First-principles data

Na3Tl3Ga2N6 (space group P-6), on the lattice of Na3In3Ga2N6 by DFT (r2SCAN) → mean density of states in a window of roughly ±0.4 eV centred on EF 0.443 states/eV per atom
cubic CrAu₃ (space group Pm3̄m, cubic) by WC (remark: not the ground state) → mean density of states in a window of roughly ±0.4 eV centred on EF 0.470 states/eV per atom, largest on-site spin moment 3.566 Bohr magnetons